{"compound": "C15 V2Zr", "method": "SCAN", "spin moment of V [μB]": 1.49}